Computed values

ScHfAsTe2 in R3m was studied in r2SCAN+rVV10, where its cell volume V (hexagonal axes) equals 391.5 Å³ and its number of atoms in the cell equals 15.
Within r2SCAN, tetragonal CaGd₂TlN in P4/mmm, no. 123 is found to have a cell volume V (Z = 1) of 115.5 Å³.
Within HSE06, orthorhombic Sr₁₅Ti₁₆TeO₄₈ in Fmm2, no. 42 is found to have a cell volume V of 3824 Å³, a number of formula units Z of 4 and a volume per atom of 11.95 Å³.
tetragonal B₄AsP₃ in I4̄2m, no. 121 was studied in HSE06, where its cell volume V (Z = 2) equals 192.6 Å³.